rMS-RPBEl run on CrIr (Pmma), (100) surface, 10.4 Å film finished: electron work function = 4.81 eV
r²SCAN run on (1 0 0) Fe2Er2Si2C surface (C2/m), top layer a half-occupied layer of Er, then C finished: electron work function = 3.14 eV
r²SCAN run on ScNiRu (Imma), (101) surface, ending in half a plane of Ni over Sc finished: electron work function = 3.04 eV
r²SCAN run on (1 0 0) Al5Ru6Cr surface (Cmmm), top layer Al5Ru6Cr, then Al5Ru6Cr finished: electron work function = 4.81 eV
r²SCAN run on (1 0 1) TaLi4O5 surface (I4/m), top layer O, then Li, O and Ta finished: electron work function = 7.24 eV
r²SCAN run on (10-12) SnY3N2 surface (P63/mmc) finished: electron work function = 3.07 eV
PBEsol run on FeCl2, sheet finished: electron work function = 5.33 eV
HSEsol run on V3PdCu (I4mm), (110) surface, 6.4 Å film finished: electron work function = 4.71 eV
r²SCAN run on (0001) Y10Ge3Sb3 surface (P-62m), top layer a half-occupied layer of Y, then Y3Ge3 finished: electron work function = 2.47 eV
r²SCAN run on (1 0 2) Cu4TlS3 surface (P4/mmm), top layer Cu, then Cu and S finished: electron work function = 4.90 eV
r²SCAN run on (2 1 1) Cu3Ni surface (Pm-3m), spin-restricted finished: electron work function = 4.66 eV
r²SCAN+rVV10 run on (10-14) InBiTe2 surface (R-3m) finished: electron work function = 4.04 eV
mBEEF run on (0001) Ru3V surface (P63/mmc), t_film = 8.4 Å finished: electron work function = 4.60 eV
LDA run on (1 1 0) AlNb4Ti surface (P4/mmm) finished: electron work function = 4.81 eV
r²SCAN run on YCoIn5 (P4/mmm), (001) surface, ending in YIn over 2 In finished: electron work function = 3.53 eV
r²SCAN run on (0 2 1) Al4Co surface (Cmmm), spin-restricted finished: electron work function = 4.09 eV